DFT results

| Compound | Symmetry | System | Functional | Adsorption energy of CO by a learned potential, on a structure that it relaxed and DFT didn't [eV] |
|---|---|---|---|---|
| Sc5Ti3N8 | R-3m | (01-12) surface | learned potential, on a structure that it relaxed and DFT didn't | -0.45 |